Simulation summary

We ran DFT (r2SCAN) on Y₄InN₃ (P6₃/mmc) and found that its conventional cell volume (16 atoms) is 286.2 Å³.